TiPd8Zn2 (C2/m); DFT (r2SCAN); nearest neighbours (Pd–Zn) 2.59 Å; nearest neighbours (Ti–Pd) 2.64 Å
Rb3WF8 (Cmc21); r2SCAN+U; nearest neighbours (W–F) 1.95 Å; nearest neighbours (Rb–F) 2.79 Å
Ca2Ni2Sn (Cmmm); DFT (r2SCAN); nearest neighbours (Ni–Ni) 2.33 Å; nearest neighbours (Ni–Sn) 2.67 Å; nearest neighbours (Ca–Ni) 2.95 Å
La3CS2 (Fddd); DFT (r2SCAN); nearest neighbours (La–C) 2.71 Å; nearest neighbours (La–S) 2.91 Å
Hf4Nb2In3C3 (C2/c); DFT (r2SCAN); nearest neighbours (Nb–C) 2.19 Å; nearest neighbours (Hf–C) 2.25 Å; nearest neighbours (Hf–In) 3.08 Å
VSe5 (Cmcm); r2SCAN+rVV10; nearest neighbours (Se–Se) 2.29 Å; nearest neighbours (V–Se) 2.58 Å
C20H17NO2 (P1); r2SCAN+rVV10; nearest neighbours (C–H) 1.08 Å; nearest neighbours (C–N) 1.29 Å; nearest neighbours (C–C) 1.36 Å; nearest neighbours (C–O) 1.36 Å
LiBi2PdO6 (R3); DFT (r2SCAN); nearest neighbours (Pd–O) 1.99 Å; nearest neighbours (Li–O) 2.01 Å; nearest neighbours (Bi–O) 2.25 Å
La6Ir3Cu (P21/m); DFT (r2SCAN); nearest neighbours (La–Ir) 2.81 Å; nearest neighbours (La–Cu) 3.12 Å
CrPaO4 (Pbcn); r2SCAN+U; nearest neighbours (Cr–O) 1.97 Å; nearest neighbours (Pa–O) 2.13 Å
Tl2Cu2TeO6 (C2/m); DFT (r2SCAN); nearest neighbours (Te–O) 1.93 Å; nearest neighbours (Cu–O) 1.97 Å; nearest neighbours (Tl–O) 2.68 Å
Ni2Cu (P-3m1); DFT (r2SCAN); nearest neighbours (Ni–Ni) 2.44 Å; nearest neighbours (Cu–Cu) 2.47 Å